Simulation summary

Calculations on VW3S7Te [P3m1] with rVV10 yield a volume of the conventional unit cell (12 atoms) of 231.6 Å³.